Calculated properties

According to r2SCAN with HSE06 band edges, a Mn dopant on a Ta site in CaBi2Ta2O9 (calcium bismuth tantalate) (space group Cmc2_1, No. 36) (remark: further charges may be stable) has an emission FWHM at 300 K for hole capture in charge state -2 of 0.70 eV.
At the HSE06 level, LiB (lithium monoboride) (space group P6_3/mmc, No. 194) shows an electronic density of states near the Fermi level (within about 0.2 eV) of 0.127 states/eV per atom.
At the r2SCAN+rVV10 level, Sr8AuP5 (space group I-4, No. 82) shows an energy above the ground-state hull of 0.0 meV/atom, a cohesion energy of 3.89 eV atom⁻¹, a density of 4.40 g/cc and a formation energy with SOC of -1.234 eV atom⁻¹.
At the r2SCAN+U level, Sr3Fe2O5Cl2 (space group I4/mmm, No. 139) shows a pressure dependence ∂ν_i/∂P of the highest-frequency vibration of 6.3 cm-1/GPa, a mode Grüneisen parameter γ(ω_max) of 0.54 and a K of 65 GPa.
According to a dielectric-dependent hybrid + SOC, a β-Ga1.75Al0.25O3/β-AlGaO3 heterostructure (substrate: β-AlGaO3(001)) has a conduction band offset of β-AlGaO3 with respect to β-Ga1.75Al0.25O3 of 0.786 eV, a calculated energy gap of β-Ga1.75Al0.25O3 of 5.45 eV and a calculated energy gap of β-AlGaO3 of 6.35 eV.
At the HSE06 level, Tl3Mn2ScSe6 (space group C2/m, No. 12) shows a calculated band-gap energy of 0.00 eV.
According to optB88-vdW, O1-NiO2 (space group P-3m1) (+1.6% uniaxial strain along [1-100]) (remark: doubtful: it relaxed to a cell whose proportions differ from the given one's by over 8%) has a calculated band-gap energy of 0.76 eV.
According to r2SCAN, MgZn2Al (space group Cmcm, No. 63) has an atomic volume of 17.1 Å^3/atom.